Q: What does PBEsol give for Ag₈SbAsP (space group C2) (remark: doubtful: the cell and its end members may not have kept one structure)?
A: The energy of mixing from Ag8SbP2 and Ag8SbAs2 in the C2/m structure is 2.970 meV/atom.